First-principles data

DFT (r2SCAN) predicts that Ca3SiN (Pm-3m) has a volume of the unit cell (5 atoms) of 109.5 Å³ and a volume per atom of 21.90 Å³.
DFT (r2SCAN) predicts that BaPt3 (R-3m) has a unit cell volume (hexagonal axes, Z = 3) of 295.4 Å³.
DFT (r2SCAN) gives B2 W1 Zr1 (Amm2) a volume of the unit cell of 93.60 Å³, a number of atoms in the cell of 8 and a volume per atom of 11.70 Å³.
DFT (PBEsol) predicts that B4 Ga1 P5 (R3m) has a conventional cell volume (hexagonal axes) of 389.4 Å³ and a number of atoms in the cell of 30.
r²SCAN+rVV10 gives Ba4 Hg1 (Immm) a conventional cell volume of 520.3 Å³ and a number of atoms in the cell of 10.
r²SCAN+rVV10 gives Mn1 Ni1 S2 (R3m) a unit cell volume (hexagonal axes) of 570.6 Å³ and a number of formula units Z of 9.
DFT (r2SCAN) gives Mg1 Os1 Si1 (P4/nmm) a unit cell volume of 100.7 Å³ and a number of atoms in the cell of 6.
DFT (r2SCAN) gives ZnTa2O6 (P321) a volume of the unit cell (Z = 3) of 310.8 Å³.
DFT (PBE) predicts that In1 Li3 (I4/mmm) has a cell volume of 148.4 Å³, a number of formula units Z of 2 and a volume per atom of 18.54 Å³.
DFT (r2SCAN) predicts that Ba3 F10 Zr1 (Cmcm) has a cell volume of 891.0 Å³ and a number of formula units Z of 4.
rev-vdW-DF2 predicts that monoclinic arsenic(III) telluride has a volume of the unit cell (20 atoms) of 577.2 Å³.
DFT (r2SCAN) predicts that Ni5 Sc4 Sr1 (P4/mmm) has a unit-cell volume (Z = 1) of 169.0 Å³ and a volume per atom of 16.90 Å³.